Calculated properties

Task: estimate the r²SCAN result for the AlHf6NiSb (11-20) surface (P-6, No. 174) (NSP calculation).
Answer: surface energy per unit area 1.93 J m⁻²

Task: estimate the r²SCAN result for the (120) surface of CrFeAs2 (Pnnm).
Answer: surface energy per unit area 1.17 J m⁻²

Q: What does r2SCAN+rVV10 give for the Gd2Os (001) surface (I4/mmm, No. 139)?
A: The surface energy per unit area is 0.80 J m⁻².

Q: What does PET-OMat-S (machine-learned potential) give for the N5Nb4 (110) surface (I4/m, No. 87) (4.8 Å thick)?
A: The surface energy per unit area is 1.93 J m⁻².